Calculated properties

| Compound | Symmetry | Method | Magnetic moment [μ_B/atom] |
|---|---|---|---|
| LiSr$_2$Ge$_3$ | No. 70 | r²SCAN+rVV10 | 0.0 |